Simulation summary

| formula | functional | remark | result |
|---|---|---|---|
| a-Al$_{40}$O$_{60}$ | r2SCAN+rVV10 | a learned potential made the glass | Cahill-Pohl minimum thermal conductivity at 300 K 1.4 W/(m K); Cahill-Pohl minimum thermal conductivity at high temperature 1.9 W/(m K); longitudinal speed of sound 8.15 km/s; transverse speed of sound 4.42 km/s |
| H-terminated diamond(001)–Li interface | r2SCAN with HSE06 band edges | this method failed its lab check | electron barrier 3.88 eV; hole barrier 1.42 eV |